Calculated properties

2H-BaNiO3 (space group P63/mmc), temperature: 300 by Boltzmann equation in r2SCAN+U+rVV10 -> mean lattice thermal conductivity at 300 K by the Boltzmann equation in r2SCAN+U 16.90 W/(m K), lattice thermal conductivity in its worst direction at 300 K by the Boltzmann equation in r2SCAN+U 3.29 W/(m K), ratio of the best direction's lattice thermal conductivity to the worst's at 300 K by the Boltzmann equation in r2SCAN+U 13.42, mean width of the phonons, as a share of their frequency, at 300 K by the Boltzmann equation in r2SCAN+U 2.25 %, share of the lattice thermal conductivity that is tunnelling between modes at 300 K by the Boltzmann equation in r2SCAN+U 2.21 %